First-principles data

With PBEsol+DMFT, we obtain for MgTaCo₄Ga₂ (P4/mmm, #123) a long-time d-shell moment in the paramagnet (maximum over sites) of 0.296 Bohr magnetons, a largest instantaneous d-shell moment m_inst of 1.399 Bohr magnetons and a ratio of the quasiparticle effective mass to the band mass of 1.577.
Calculations on Y₀.₆Si₀.₄O₁.₇ on Ga₂AsP with r²SCAN (remark: a learned potential made the glass; this method failed its lab check) yield a gate dielectric density of 4.061 g cm⁻³ and a high-frequency dielectric constant of the insulator of 3.127.
Calculations on Ni8Ge2Si (Immm) with r²SCAN yield a rigidity modulus of 76.7 GPa, a tensile modulus of 204 GPa, a Poisson ratio of 0.33, a mass per unit volume of 8.56 g cm⁻³, a K of 199 GPa and an elastic anisotropy index Aᵁ of 1.0.
With r²SCAN, we obtain for Y₄GeSiC (Cmcm, #63) a volume per atom of 23.7 Å³/atom.
With r²SCAN, we obtain for RhPd2PtSn2 (Pmc21) (remark: metallic, and in good metals electrons carry most of the heat) a B/G ratio of 3.72, a longitudinal acoustic velocity of 4.19 km s⁻¹, a S-wave velocity VS of 1.86 km s⁻¹, a Debye velocity of 2.10 km s⁻¹, a Debye temperature θD of 245 K and a minimum lattice thermal conductivity κ_min of 0.68 W m-1 K-1.
With r2SCAN+rVV10, we obtain for SiH (P-3m1, #164) an in-plane (ab) electron effective mass of 0.22 m₀ and an electron effective mass me* along the c direction of 1.9 m₀.
Calculations on hole carriers in Ca₃LaRhO₆ (R-3c, #167) with HSE06 with spin–orbit coupling yield a Seebeck coefficient at 300 K and a carrier concentration of 1e+18 cm⁻³ of 714 uV/K, a Seebeck coefficient at 300 K and a carrier concentration of 1e+19 cm⁻³ of 516 uV/K, a Seebeck coefficient at 300 K and a carrier concentration of 1e+20 cm⁻³ of 318 uV/K and a Seebeck coefficient at 300 K and a carrier concentration of 1e+21 cm⁻³ of 127 uV/K.
With r2SCAN+rVV10 with HSE06 band edges, we obtain for a H vacancy defect in paralaurionite (Pb(OH)Cl) (remark: further charges may be stable) a 0–0 transition energy for electron capture starting from charge state 0 of 2.90 eV, a relaxation energy E_rel (electron capture, initial charge 0) of 1.04 eV, an average phonon energy for electron capture in charge state 0 of 27 meV, a lower bound on the Huang–Rhys factor S for electron capture in charge state 0 of 38.2, a classical CC-diagram barrier to nonradiative electron trapping by a defect of charge 0 of 0.82 eV and a PL peak position for radiative electron capture by the 0 charge state of 1.85 eV.